Calculated properties

HgAgCsSe2 in I-4m2 by PET-OMat-S+D3(BJ) (machine-learned potential) => softest optical mode frequency at q = 0 (negative if unstable) 30.86 cm^-1
MgTe2O5 in Pbcn, C incorporated on the O sublattice (C_O), 4c site at fractional coordinates (0, 0.44, 0.25), growth optimized for forming this defect by r2SCAN with HSE06 band edges (remark: further charges may be stable) => formation energy for EF in the middle of the band gap 5.20 eV
SrB2C2, (100)-oriented slab, approximately 8 Å in thickness, {110}-oriented with respect to the parent tetragonal axes by LDA => E_vac − E_VBM 4.47 eV
Ca2CuSi3 in Fmmm by r2SCAN => shear modulus G 57.9 GPa, E 138 GPa, Poisson's ratio 0.19, mass density 3.12 g/cc, bulk modulus B 69.1 GPa, universal elastic anisotropy index 0.72
Te(10-10) (P3_121)/CuSbS2(100) (Pnma) stack by r2SCAN+rVV10 => work of separation (WoS) 0.28 J m⁻², shortest distance across the interface 3.30 Å, potential step due to the interface dipole -0.29 eV
MoZr5N6 in C2/m by r2SCAN => formation energy per atom -1.66 eV atom⁻¹
hexagonal lanthanum oxide in P-3m1 by r2SCAN => (s11 + s12) at T = 0 K 4.41 1/TPa, elastic compliance constant s13 at T = 0 K -2.78 1/TPa, elastic compliance constant s33 at T = 0 K 11.1 1/TPa
Pb2B2O5 in P1, Tl incorporated on the Pb sublattice (Tl_Pb), 1a site at x = 0.57, y = 0.95, z = 0.86, growth conditions giving the lowest defect formation energy by r2SCAN with HSE06 band edges => formation energy E_f of the defect with charge +1 for a Fermi level at the top of the valence band 0.36 eV, formation energy E_f of the defect with charge 0 for a Fermi level at the top of the valence band 1.14 eV, formation energy E_f of the defect with charge -1 for a Fermi level at the top of the valence band 2.12 eV
Cu2BaTe2 in I4/mmm by r2SCAN+rVV10 => net spin moment 0.00 μB per atom
Ga3Mn2Cr4N3 in C2/c by r2SCAN => plasma energy 2.58 eV, rms band velocity at the Fermi level 3.64 ×10⁵ m/s, product of resistivity and mean free path 29.2 ×10⁻¹⁶ Ω m², minimum unscreened plasma frequency 0.44 eV, largest principal plasma frequency 3.20 eV, ρλ product along the best axis 19.5 ×10⁻¹⁶ Ω m²
Al10Si2O19 in Pm by r2SCAN (remark: signs depend on the cell's orientation) => nonlinear optical coefficient d33 0.23 pm/V, nonlinear optical coefficient d32 -0.11 pm/V, nonlinear optical coefficient d13 -0.09 pm/V, nonlinear optical coefficient d31 -0.08 pm/V, nonlinear optical coefficient d11 -0.03 pm/V, nonlinear optical coefficient d12 -0.01 pm/V
RbKPtC2 in P3m1 by LDA => effective mass of electrons 0.25 m0